According to r2SCAN+U, Ba1 Br6 Na1 Np1 in P-31c has an atomic volume of 37.8 Å3/atom.
According to SevenNet-l3i5 (machine-learned potential), Au1 Ba1 La1 S3 in Cmcm has an atomic volume of 26.6 Å3/atom.
At the r²SCAN level, Fe1 Ir1 O6 Zn1 in P-31c shows an atomic volume of 10.3 Å3/atom.
At the r²SCAN level, Zn2AlO2N in Cmc21 shows an atomic volume of 11.3 Å3/atom.